Simulation summary

1. Ca$_5$Te$_4$S in Immm, No. 71: r2SCAN+rVV10 vibrational free energy at 50 K 25 meV/atom, vibrational free energy at 100 K 20 meV/atom, vibrational free energy at 200 K -3 meV/atom, vibrational free energy at 298 K -38 meV/atom, vibrational free energy at 600 K -187 meV/atom, vibrational free energy at 1000 K -444 meV/atom